First-principles data

LaBiS3 (P21/m), holes | r2SCAN + SOC (remark: The undoped crystal's own electrons and holes change the coefficient by 10 μV/K or more up to 10¹⁸ per cm³ at 900 K, and the second set's often at heavier doping and lower temperature too. Those values hang on the gap, and on giving electrons and holes the same relaxation time. r2SCAN usually makes a gap too narrow. HSE06 gives these bands a gap of 1.32 eV) | 300 K Seebeck coefficient when doped to 1e+18 carriers per cubic centimeter 604 μV/K | 300 K Seebeck coefficient when doped to 1e+19 carriers per cubic centimeter 406 μV/K | 300 K Seebeck coefficient when doped to 1e+20 carriers per cubic centimeter 209 μV/K | 300 K Seebeck coefficient when doped to 1e+21 carriers per cubic centimeter 42 μV/K
GaGeSr (P3m1) | r2SCAN meta-GGA | small-sphere absorption in water over the 400–700 nm range 13 μm²/μm³ | small-sphere absorption in water over the 700–1350 nm range 8.3 μm²/μm³